{"compound": "Fe14CoGaGe4", "space_group": "I-4, No. 82", "method": "r²SCAN with spin-orbit coupling in second variation", "orbital moment of the most magnetic atom in r2SCAN [μB]": 0.066}